Ba8HfTi7O24 [I4mm]; r2SCAN meta-GGA; largest electrons' part of the Pockels coefficient: 1.73 pm/V
NH4AgWS4 [I-4]; r2SCAN and r2SCAN+rVV10; largest electrons' part of the Pockels coefficient: 3.63 pm/V